Ru3CeSi2 [P6/mmm, hexagonal] by DFT (r2SCAN) → imaginary part of the interband dielectric function at 0.5 eV 69, imaginary part of the interband dielectric function at 0.75 eV 53, imaginary part of the interband dielectric function at 1 eV 36, imaginary part of the interband dielectric function at 1.25 eV 26, imaginary part of the interband dielectric function at 1.5 eV 26, imaginary part of the interband dielectric function at 2 eV 18
YAl2 [P63/mmc] by DFT (r2SCAN) → imaginary part of the interband dielectric function at 3 eV 19, imaginary part of the interband dielectric function at 5 eV 7.9
NiI2F2 [Cmmm] by r2SCAN+U+rVV10 → imaginary part of the interband dielectric function at 3 eV 3.3, imaginary part of the interband dielectric function at 5 eV 0.90
Au2Pd3Y2 [C2/m, monoclinic] by DFT (r2SCAN) → imaginary part of the interband dielectric function at 0.5 eV 44, imaginary part of the interband dielectric function at 0.75 eV 38, imaginary part of the interband dielectric function at 1 eV 28, imaginary part of the interband dielectric function at 1.25 eV 23, imaginary part of the interband dielectric function at 1.5 eV 19, imaginary part of the interband dielectric function at 2 eV 14
GaZn2Sc [Cmcm, orthorhombic] by DFT (r2SCAN) → imaginary part of the interband dielectric function at 3 eV 17, imaginary part of the interband dielectric function at 5 eV 9.8
InSr [Pmma, orthorhombic] by DFT (r2SCAN) → imaginary part of the interband dielectric function at 3 eV 6.6, imaginary part of the interband dielectric function at 5 eV 3.5
Rh2Y3Si4 [C2/m, monoclinic] by DFT (r2SCAN) → imaginary part of the interband dielectric function at 0.5 eV 55, imaginary part of the interband dielectric function at 0.75 eV 32, imaginary part of the interband dielectric function at 1 eV 28, imaginary part of the interband dielectric function at 1.25 eV 23, imaginary part of the interband dielectric function at 1.5 eV 20, imaginary part of the interband dielectric function at 2 eV 16
BiPt2Te [P-6m2, hexagonal] by DFT (r2SCAN) → imaginary part of the interband dielectric function at 3 eV 8.8, imaginary part of the interband dielectric function at 5 eV 8.2